RbCO3 (C2/c)
functional: DFT-HSE06
calculated minimum direct band gap: 6.82 eV
calculated Eg (with SOC): 6.80 eV

BiInS₃ (Pnma, no. 62)
functional: DFT-PBEsol
harmonic mean of the directional hole effective masses: 0.753 m_0
Hill shear modulus: 16.88 GPa
E_Hill: 44.50 GPa
highest Γ-point phonon frequency of the simulation cell: 313.1 cm-1
Hill-averaged Poisson ratio: 0.319
isotropic aggregate VP: 3.274 km s⁻¹

ZnLi₂GeS₂Se₂ (Fmm2, no. 42)
functional: DFT-HSE06
remark: doubtful: it includes the strain energy of another functional's geometry
E_f: -0.93 eV atom⁻¹

Ta₃Bi₂S₆ (P6₃/mcm, no. 193)
functional: DFT-r2SCAN
remark: metallic, and in good metals electrons carry most of the heat
bulk-to-shear modulus ratio: 2.70
longitudinal speed of sound: 3.85 km s⁻¹
speed of sound (transverse waves): 1.91 km s⁻¹
Debye-averaged speed of sound: 2.15 km s⁻¹
θD: 226 K
minimum lattice contribution to the thermal conductivity: 0.53 W/mK

amorphous Al68Ti19Ba13 oxide
functional: r2SCAN+rVV10
remark: a learned potential made the glass
electronic dielectric constant εel: 3.23
ε(0): 11.1

Mg12Se2S21 (P3)
functional: DFT-PBEsol
E_f: -0.97 eV atom⁻¹

K₂H₆GeO₆ (R3̄, no. 148), in the K₂H₆PbO₆ lattice
functional: HSE06+BSE
binding energy of the first direct exciton: 1.187 eV
spectral position of the lowest-energy bright exciton: 4.835 eV
index of refraction n at a wavelength of 589 nm accounting for electron-hole attraction: 1.636

Ba₃P₃N₇ (P2/c, no. 13)
functional: DFT-r2SCAN
maximum phonon frequency: 1150 cm-1
highest long-wavelength LO phonon frequency ωLO: 1150 cm-1
average phonon frequency: 466 cm-1
Debye temperature from the mean phonon frequency: 893 K
largest phonon DOS gap: 58 cm-1
zero-point vibrational energy (ZPVE): 86.6 meV/atom

HfSrTeO₆ (P3̄1c, no. 163), hole carriers
functional: r2SCAN + spin-orbit coupling
peak thermoelectric power factor per relaxation time at 300 K: 9.8 ×10¹⁰ W/(m K² s)
peak thermoelectric power factor per relaxation time at 600 K: 12 ×10¹⁰ W/(m K² s)
peak thermoelectric power factor per relaxation time at 900 K: 12 ×10¹⁰ W/(m K² s)

LaSbO (I4/mmm, no. 139)
functional: DFT-r2SCAN
hyperbolic window width: 1.85 eV
absorptive part ε2 of the interband dielectric function averaged from 800 to 2500 nm: 7.0

A15 V3Ge (Pm-3n), no spin
functional: DFT-r2SCAN
rigidity modulus: 55.7 GPa
modulus of elasticity: 153 GPa

Co₂Ti₃VP₆O₂₄ (P1, no. 1)
functional: r2SCAN+U
E_VBM − E_VBM(opposite spin): 2.38 eV
width of the fully spin-polarized energy window above the CBM: 0.19 eV